First-principles data

ruthenium nickel germanide RuNiGe₂ (P2₁) | PET-OMat-S (machine-learned potential) | conventional cell volume: 110.2 Å³ | number of formula units Z: 2
palladium silver sulfide Pd₅AgS (P4/mmm) | optB88-vdW | unit cell volume (7 atoms): 112.5 Å³ | volume per atom: 16.07 Å³
potassium ruthenium tantalum oxide K₂RuTaO₆ (Fm3̄m) | HSE06 | cell volume V: 483.6 Å³ | number of atoms in the cell: 40
strontium zinc plutonium oxide SrZnPuO₅ (C2/c) | r²SCAN | unit-cell volume (32 atoms): 487.4 Å³ | volume per atom: 15.23 Å³